formula; space group; theory; result
Ca2YPt4Ga3; P-4m2, #115; r2SCAN; "field gradient Vzz (Ca) 1.17 ×10²¹ V/m²; field gradient's asymmetry (Ca) 0.01; quadrupole coupling size (Ca) 1.15 MHz; highest NQR line (Ca) 0.247 MHz; field gradient Vzz (Y) 4.90 ×10²¹ V/m²; field gradient's asymmetry (Y) 0.00"
Ba3SrBiO6; R-3, #148; r2SCAN; "field gradient Vzz (Ba) -7.95 ×10²¹ V/m²; field gradient's asymmetry (Ba) 0.83; quadrupole coupling size (Ba) 45.4 MHz; highest NQR line (Ba) 25.1 MHz; field gradient Vzz (Sr) -10.5 ×10²¹ V/m²; field gradient's asymmetry (Sr) 0.00"
Sc2FeCo5B2; P4/mbm; r2SCAN; "field gradient Vzz (B) 0.14 ×10²¹ V/m²; field gradient's asymmetry (B) 0.27; quadrupole coupling size (B) 0.137 MHz; highest NQR line (B) 0.069 MHz"
CsYInTe3; P2_1/m, #11; r2SCAN+rVV10; "field gradient Vzz (In) 0.64 ×10²¹ V/m²; field gradient's asymmetry (In) 0.88; quadrupole coupling size (In) 12.0 MHz; highest NQR line (In) 1.86 MHz"
LaMn4B4; P2/c, #13; r2SCAN; "field gradient Vzz (La) 24.0 ×10²¹ V/m²; field gradient's asymmetry (La) 0.15; quadrupole coupling size (La) 120 MHz; highest NQR line (La) 25.6 MHz"
RaBe2N2; I4/mcm, #140; r2SCAN; "field gradient Vzz (N) 3.48 ×10²¹ V/m²; field gradient's asymmetry (N) 0.50; quadrupole coupling size (N) 1.72 MHz; highest NQR line (N) 1.50 MHz"
ZrAgZnIn; Pmmm; r2SCAN; "field gradient Vzz (Zn) 4.28 ×10²¹ V/m²; field gradient's asymmetry (Zn) 0.34; quadrupole coupling size (Zn) 12.6 MHz; highest NQR line (Zn) 3.70 MHz; field gradient Vzz (In) 15.4 ×10²¹ V/m²; field gradient's asymmetry (In) 0.10"
Ce5Ge3C; Pm, #6; r2SCAN; "field gradient Vzz (C) -0.44 ×10²¹ V/m²; field gradient's asymmetry (C) 0.21"
sodalite-type Li4Be3(AsO4)3Cl; -; r2SCAN; "field gradient Vzz (Li) 0.00 ×10²¹ V/m²; field gradient Vzz (Be) -0.02 ×10²¹ V/m²; field gradient's asymmetry (Be) 0.00; quadrupole coupling size (Be) 0.026 MHz; highest NQR line (Be) 0.013 MHz; field gradient Vzz (As) -0.60 ×10²¹ V/m²"
CuAl2CrTi2S8; Cm, #8; r2SCAN; "field gradient Vzz (Cu) 1.52 ×10²¹ V/m²; field gradient's asymmetry (Cu) 0.44; quadrupole coupling size (Cu) 8.08 MHz; highest NQR line (Cu) 4.17 MHz; field gradient Vzz (Cr) -1.26 ×10²¹ V/m²; field gradient's asymmetry (Cr) 0.18"
Y2S2BrCl; Pmm2, #25; r2SCAN+rVV10; "field gradient Vzz (Br) -8.37 ×10²¹ V/m²; field gradient's asymmetry (Br) 0.16; quadrupole coupling size (Br) 62.5 MHz; highest NQR line (Br) 31.4 MHz; field gradient Vzz (Cl) -3.62 ×10²¹ V/m²; field gradient's asymmetry (Cl) 0.79"
TaVNiIr; Pmmm, #47; r2SCAN; field gradient Vzz (V) -1.92 ×10²¹ V/m²
LaPt3Al5; Pnma, #62; r2SCAN; "field gradient Vzz (La) -10.4 ×10²¹ V/m²; field gradient's asymmetry (La) 0.16; quadrupole coupling size (La) 52.0 MHz; highest NQR line (La) 11.1 MHz"
Ag5Se; P-62m; r2SCAN; "field gradient Vzz (Se) -6.58 ×10²¹ V/m²; field gradient's asymmetry (Se) 0.00"
AgCuHfSe3; Cmcm, #63; r2SCAN; "field gradient Vzz (Ag) -1.55 ×10²¹ V/m²; field gradient's asymmetry (Ag) 0.31; field gradient Vzz (Cu) 0.84 ×10²¹ V/m²; field gradient's asymmetry (Cu) 0.42; quadrupole coupling size (Cu) 4.44 MHz; highest NQR line (Cu) 2.28 MHz"
NaLi2CoF6; P1, #1; r2SCAN+U; "field gradient Vzz (Na) 0.45 ×10²¹ V/m²; field gradient's asymmetry (Na) 0.39; quadrupole coupling size (Na) 1.14 MHz; highest NQR line (Na) 0.586 MHz; field gradient Vzz (Co) 21.2 ×10²¹ V/m²; field gradient's asymmetry (Co) 0.05"